{"compound": "MnMo2F12", "space_group": "P-1", "method": "r2SCAN+U+rVV10", "effective density of states for holes at T = 300 K [per cm³]": 1.6e+21, "energy separation to the next valence band of the same spin [eV]": 0.06}
{"compound": "Ag2GeS3", "space_group": "Cmc21", "system": "V on Ge's site", "method": "HSE06", "E(0/-1) - E_VBM [eV]": 0.98, "E_CBM - E(0/-1) [eV]": 0.66}
{"compound": "EuGaGe", "space_group": "P6_3/mmc", "method": "r²SCAN", "incompressibility [GPa]": 56}
{"compound": "Pb2SSe", "space_group": "P4/nmm", "system": "Se_S^{0}, 32-atom host supercell", "method": "r²SCAN", "average displacement of first-nearest-neighbor atoms away from the defect site [Å]": 0.047, "maximum atomic displacement in the host lattice [Å]": 0.068}
{"compound": "Mg5Nb3N8", "space_group": "R-3m", "method": "r²SCAN", "imaginary dielectric function ε2 (interband only) at 0.5 eV": 3.4, "imaginary dielectric function ε2 (interband only) at 0.75 eV": 1.4, "imaginary dielectric function ε2 (interband only) at 1 eV": 0.41, "imaginary dielectric function ε2 (interband only) at 1.25 eV": 0.91, "imaginary dielectric function ε2 (interband only) at 1.5 eV": 0.78, "imaginary dielectric function ε2 (interband only) at 2 eV": 2.1}
{"compound": "nantokite (CuCl)", "method": "r2SCAN0", "C33 [GPa]": 58.8, "C44 [GPa]": 14.7, "C66 [GPa]": 14.7, "experiment": "C44 15.35 GPa (sphalerite)"}
{"compound": "Cs2KU2O7", "space_group": "Cmcm", "method": "HSE06", "computed VBM–CBM gap [eV]": 2.8}
{"compound": "SrYSn6", "space_group": "P4/mmm", "method": "r²SCAN", "D(EF) [per eV per atom]": 0.40}
{"compound": "Hf2ON2", "space_group": "P1", "method": "r²SCAN", "stiffness coefficient c24 [GPa]": 0.6, "stiffness coefficient c25 [GPa]": 2.5, "stiffness coefficient c26 [GPa]": -6.9, "stiffness coefficient c34 [GPa]": 2.5, "stiffness coefficient c35 [GPa]": 1.3, "stiffness coefficient c36 [GPa]": 8.8}
{"compound": "Na2NiVS4", "space_group": "P-1", "method": "r²SCAN", "E_hull [meV/atom]": 27, "cohesive energy (E_coh) [eV per atom]": 3.96, "ρ [g/cc]": 2.74}
{"compound": "NaGe3P3", "space_group": "Pmc2_1", "method": "r²SCAN", "vibrational Helmholtz energy A_vib at 50 K [meV/atom]": 40, "vibrational Helmholtz energy A_vib at 100 K [meV/atom]": 37, "vibrational Helmholtz energy A_vib at 200 K [meV/atom]": 21, "vibrational Helmholtz energy A_vib at 298 K [meV/atom]": -4, "vibrational Helmholtz energy A_vib at 600 K [meV/atom]": -123, "vibrational Helmholtz energy A_vib at 1000 K [meV/atom]": -340}
{"compound": "HfCoNiSi3", "space_group": "R3m", "system": "+1% (0001) biaxial strain, out-of-plane dimension fixed", "method": "r²SCAN", "N(E) within ~0.2 eV of EF [states/eV per atom]": 0.319, "E(ε) − E(0) [meV/atom]": 3.411, "mean biaxial stress (tension positive) [GPa]": 3.696}
{"compound": "LaPd7Zn5", "space_group": "Imm2", "method": "r²SCAN", "unscreened Drude plasma energy [eV]": 3.91, "lowest of the three principal unscreened plasma energies [eV]": 3.77, "localised surface plasmon Q factor (−ε1/ε2) for 633 nm light": 0.18, "solar absorptance αs (opaque) [%]": 37, "visible light transmittance of a 10 nm film [%]": 26, "width of the hyperbolic region [eV]": 0.00}
{"compound": "AlCmO3", "space_group": "R-3c", "system": "T = 300 K", "method": "r²SCAN", "κL along a [W/(m·K)]": 6.0, "b-direction phonon thermal conductivity kph [W/(m·K)]": 6.0, "c-axis lattice thermal conductivity [W/(m·K)]": 8.7}
{"compound": "Si3O6S", "space_group": "Cm", "method": "HSE06", "computed VBM–CBM gap [eV]": 1.8}
{"compound": "BeCN2", "space_group": "Cmc21", "method": "HSE06 with spin-orbit coupling", "difference between the direct and fundamental band gaps (HSE06+SOC) [eV]": 1.55, "spin–orbit lowering of the HSE06 gap Eg [eV]": 0.00}
{"compound": "Mg4AuIn3", "space_group": "P4/mmm", "method": "r²SCAN", "Au 5d partial density of states at the Fermi level per eV per Au atom": 0.047, "In 5s partial density of states at the Fermi level per eV per In atom": 0.12, "In 5p partial density of states at the Fermi level per eV per In atom": 0.44}
{"compound": "YScMg2Ag4", "space_group": "R-3m", "method": "r²SCAN", "absorption cross section per particle volume (C_abs/V) for a small sphere immersed in water, 400 to 700 nm [μm²/μm³]": 33, "absorption cross section per particle volume (C_abs/V) for a small sphere immersed in water, 700 to 1350 nm [μm²/μm³]": 5.1}
{"compound": "C26H48Cl2P2Pd", "space_group": "P1", "method": "r2SCAN+rVV10", "E_form [eV per atom]": -0.2}
{"compound": "C6H14Cl3N2NaO8", "space_group": "P-1", "method": "r2SCAN+rVV10", "E_hull [meV/atom]": 167, "cohesive energy (E_coh) [eV per atom]": 4.22, "ρ [g/cc]": 1.74}
{"compound": "LaPtGe", "space_group": "Imm2", "method": "r²SCAN", "La 5d partial density of states at the Fermi level per eV per La atom": 0.55, "La 4f partial density of states at the Fermi level per eV per La atom": 0.071, "Pt 5d partial density of states at the Fermi level per eV per Pt atom": 0.11, "Ge 4s partial density of states at the Fermi level per eV per Ge atom": 0.027, "Ge 4p partial density of states at the Fermi level per eV per Ge atom": 0.22}
{"compound": "Ag2CdGeSe2S2", "space_group": "P1", "method": "MACE-MPA-0 (machine-learned potential)", "lowest optical phonon frequency at Γ (imaginary shown as negative) [1/cm]": 27.59}
{"compound": "amorphous Hf-Al-Zr-O (cation ratio Hf:Al:Zr = 34:33:33)", "method": "r2SCAN with HSE06's shift", "remark": "a learned potential made the glass", "computed Tauc bandgap Eg [eV]": 5.483, "refractive index at 633 nm": 2.015}
{"compound": "Rb2CrMoN4", "space_group": "R3", "method": "r²SCAN", "E_hull [meV/atom]": 26, "cohesive energy (E_coh) [eV per atom]": 4.31, "ρ [g/cc]": 4.40}